First-principles data

With PBEsol, we obtain for antiferrodistortive strontium titanium trioxide a unit cell volume (20 atoms) of 236.1 Å³.
With PBEsol, we obtain for CaZn2As2 (P-3m1) a unit cell volume (Z = 1) of 101.9 Å³ and a volume per atom of 20.37 Å³.
With LDA, we obtain for GaInP<sub>6</sub>O<sub>18</sub> (P1) a unit cell volume of 316.6 Å³ and a number of formula units Z of 1.
Calculations on Nb<sub>2</sub>O<sub>9</sub>P<sub>2</sub> (Cmce) with r²SCAN yield a unit cell volume (52 atoms) of 657.3 Å³.